Calculated properties

Formula & Symmetry & Functional & Centroid of the occupied I 5p PDOS (E$_{VBM}$ = 0) [eV] \\
\hline
Na2HgIn2I6 & P-1 & r2SCAN+rVV10 & -1.78 \\